{"formula": "MgO3V", "sg": "I41/amd", "xc": "r2SCAN+U", "remark": "the magnetic order is undecided", "net spin moment [μ_B/atom]": 0.20}
{"formula": "Al2Cr3Li5O10", "sg": "P-1", "xc": "PBE", "net spin moment [μ_B/atom]": 0.15}